r2SCAN gives La5Co2Cu (space group #140) a nearest-neighbour Co–Co distance of 2.89 angstrom, a minimum lanthanum–cobalt bond distance d_min of 2.94 angstrom and a minimum lanthanum–copper bond distance d_min of 3.33 angstrom.

r2SCAN predicts that Ni2Zn3Sn2 (space group #194) has a tin electric field gradient (Vzz) of -0.41 ×10²¹ V/m² and a ηQ(Sn) of 0.00.

r2SCAN predicts that HfTi3Zn8 (space group #156) has a Hf-projected spin moment magnitude from a calculation with spin-orbit coupling of 0.43 Bohr magnetons and a net spin moment with SOC of 5.34 μB per formula unit.

r2SCAN predicts that YPd15Sb4 (space group #123) has an energy width ΔE of the hyperbolic window of 0.00 eV and an average interband ε₂ between 800 and 2500 nm of 36.

DD-RSH-CAM with spin-orbit coupling gives Hf2(CN2)N2 (space group #164) a calculated band-gap energy of 3.98 eV.

r2SCAN+rVV10 with HSE06 band edges gives a film of tetragonal FePt(101) on monoclinic SrGa4O7(100) (remark: this method failed a lab check: a barrier's change between two metals on one substrate) an n-type SBH of 1.54 eV and a p-type SBH of 2.83 eV.

r2SCAN with HSE06 band edges predicts that a tantalum self-interstitial in Ba5Ta4O15 (space group #164) (remark: further charges may be stable) has a PL FWHM (300 K, hole capture, initial charge +3) of 0.65 eV.

RPA+ on HSE06's orbitals gives Ni migration by the interstitial mechanism in Si2N2O (orthorhombic, charge 0) (remark: this method missed its lab check) an Em along [0 0 1] of 0.64 eV.

r2SCAN+U gives Co2GeO3 (space group #2) a net magnetic moment μ of 0.00 Bohr magnetons per atom.

r2SCAN + spin-orbit coupling predicts that C8H16F4O2Te (space group #2) has a r²SCAN energy gap with spin-orbit interaction of 4.65 eV.

r2SCAN with HSE06 band edges gives a zinc-site vacancy in cation-ordered wurtzite Zn3WN4 (site 2a at 0 0.17 0, in equilibrium with the phases into which the crystal would decompose) (remark: further charges may be stable) a formation energy in the -1 charge state with the Fermi level at the valence band maximum of 5.97 eV and a formation energy in the -2 charge state with the Fermi level at the valence band maximum of 6.73 eV.

r2SCAN predicts that CaSe (space group #194) has a ΔHf of -2.25 eV per atom. Experiment gives CaSe (Fm-3m) a formation enthalpy of -88 kcal/mol, or -1.91 eV/atom (298 K).

r2SCAN gives Mg2Au2Bi (space group #127) an average volume per atom of 20.6 Å³/atom.

r2SCAN predicts that Ba5Si2N6 (space group #19) has an E_hull of 1 meV per atom, an E_coh of 4.80 eV per atom and a density of 5.60 g/cm^3.

rSCAN gives CaMgTeSO8 (space group #156) (remark: doubtful: it includes the strain energy of another functional's geometry) a ΔHf of -1.91 eV per atom.

r2SCAN+rVV10 predicts that a cubic Si(111)/monoclinic ScAl3N4(010) [wurtzite (11-20)] junction has a minimum distance across the interface d_min of 1.78 angstrom and an interface dipole potential of 1.98 eV.

r2SCAN predicts that RbCr5Se8 (space group C2/m) (at 300 K) has a phonon thermal conductivity (κph) of 2.5 W/(m·K), a κL (isotopically pure) of 2.5 W/(m·K), a phonon thermal conductivity for a grain size of 100 nm of 1.9 W/(m·K), a lattice thermal diffusivity of 1.4 mm²/s, an isochoric heat capacity per unit volume of 1.76 MJ/(m³ K) and a heat-capacity-weighted anharmonic phonon linewidth as a percentage of frequency of 1.7.

DD-RSH-CAM predicts that chromium replacing indium in In2TeO6 (space group #150) (site 3f at 0.71 0 0.5) (remark: further charges may be stable) has an Ec − ε(+2/+1) of 3.74 eV, an ε(+1/0) − Ev of 1.33 eV and an Ec − ε(+1/0) of 3.10 eV.

PET-OMat-S (machine-learned potential) gives MgYSn2 (space group #139) a ΔHf of -0.45 eV per atom.

HSE06 gives aluminum replacing silicon in BaGa2Si2O8 (space group #15) (site 8f at 0.14 0.07 0.9) an ε(0/−1) − Ev of 1.15 eV and an Ec − ε(0/−1) of 4.85 eV.

r2SCAN predicts that brianite (Na2CaMg(PO4)2) has an E_hull of 0.0 meV per atom, an E_coh of 5.32 eV per atom and a density of 3.16 g/cm^3. When it is measured, the density is 3.17 g/cm³ (brianite, X-ray density).

r2SCAN+rVV10 gives a monoclinic NbAs2(20-1)/orthorhombic NiSi(001) junction a work of separation (WoS) of 2.11 J/m², a minimum distance across the interface d_min of 2.36 angstrom and a Φ(NbAs2) − Φ(NiSi) of 0.64 eV.

r2SCAN+rVV10 shifted to the HSE06 gap predicts that Ag2SnSiTe4 (space group #42) has a long-wavelength refractive index of 3.45, an optical permittivity ε_opt of 11.9, a real refractive index (589 nm) of 2.86, a birefringence in the long-wavelength limit of 1.127, a refractive-index anisotropy at 589 nm of 1.159 and an energy at which direct absorption first reaches 1 per micrometre of 1.43 eV.

HSE06 predicts that SnGe3C2 (space group #156) has an electronic density of states near the Fermi level (within about 0.2 eV) of 0.101 states/eV per atom.